Simulation summary

Ba<sub>2</sub>Pd<sub>6</sub>SbP (R-3m), 121Sb Mössbauer resonance | r²SCAN | δ(Sb) relative to InSb 2.78 mm/s | Sb quadrupole interaction eQV_zz 2.97 mm/s | zz component of the Sb electric-field-gradient tensor in its principal axis system -6.78 ×10²¹ V/m² | η<sub>Q</sub>(Sb) 0.00